Computed values

Cs4Pb9 (R32) | r²SCAN | mass per unit volume 6.00 g/cc | energy relative to competing phases 34 meV atom⁻¹ | atomization energy per atom 2.46 eV/atom
TiNbO4 (Cmmm), uniaxially strained by +3% along [001] | PBE | density of states N(E) averaged over approximately EF ± 0.2 eV 0.671 states/eV per atom | energy difference ΔE with respect to the unstrained lattice 8.072 meV atom⁻¹ | axial stress under uniaxial loading (tensile positive) 7.693 GPa
Hg (Pm-3m) | r²SCAN | mass per unit volume 12.25 g/cc | atomization energy per atom 0.46 eV/atom | Fermi-level density of states 0.297 per eV per atom [lab value: Hg (rhombic): density = 14.2 g/cm³; Hg (solid, R-3m): cohesive energy = 15.45 kcal/mol (heat of sublimation at 0 K)]
zinc blende InN (110) surface, 3.5 Å thick film | PBEsol | mean nearest-neighbour (NN) spacing 2.042 Å | film thickness (nucleus to nucleus) 1.805 Å | shortest interatomic contact 2.042 Å